DFT results

| Compound | Space group | Theory | Isochore slope dP/dT at room temperature computed with a machine-learned force field [MPa/K] |
|---|---|---|---|
| LuTl3 | Pm-3m | PET-MAD | 3.16 |
| Ca2PdCu2Zn4 | C2/m | PET-OMat | 4.05 |